PbTe2 [No. 140]
functional: r²SCAN
volume of the conventional unit cell: 405.6 Å³
number of atoms in the cell: 12

Au2ScGaO4 [No. 164]
functional: r²SCAN+D3(BJ)
volume of the conventional unit cell: 102.0 Å³
number of formula units Z: 1